First-principles data

crystal	symmetry	method	density of states within about 0.2 eV of the Fermi energy [states/eV per atom]
In₂NP	R3m	PBEsol	0.129